Task: estimate the HSE06 + SOC result for the In0.5625Al0.4375As0.5Sb0.5/GaSb heterojunction, (001) orientation, at the in-plane lattice constant of GaSb.
Answer: electron barrier from the first layer into the second 0.124 eV, hole barrier from the first layer into the second -0.447 eV, calculated first layer's gap 0.912 eV and calculated second layer's gap 0.589 eV

Q: What does DFT (r2SCAN) give for HoCu2Ge2 (I4/mmm, No. 139)?
A: The electrons per atom (filled shells, Ho 5d) is 2.2, the band centre from the Fermi level (filled shells, Ho 5d) is -3.02 eV, the electrons per atom (filled shells, Cu 3d) is 9.7, the band centre from the Fermi level (filled shells, Cu 3d) is -3.69 eV, the electrons per atom (filled shells, Ge 4s) is 1.4 and the band centre from the Fermi level (filled shells, Ge 4s) is -9.52 eV.

Q: What does r²SCAN with HSE06 band edges give for the V_Pd defect in BaPdTeO6 (P312, No. 149) (remark: further charges may be stable)?
A: The unpaired electrons (charge 0) is 0.00, the unpaired electrons (charge -1) is 1, the unpaired electrons (charge -2) is 0.00, the unpaired electrons (charge -3) is 1 and the unpaired electrons (charge -4) is 0.00.

Task: estimate the DD-RSH-CAM result for the V_O defect in Ba4RhSbO8 (Cmmm, No. 65) (Wyckoff position 4j (0, 0.35, 0.5)) (remark: further charges may be stable).
Answer: transition level above valence band (+2/+1) 0.69 eV, transition level below conduction band (+2/+1) 2.68 eV, transition level above valence band (+1/0) 1.01 eV and transition level below conduction band (+1/0) 2.37 eV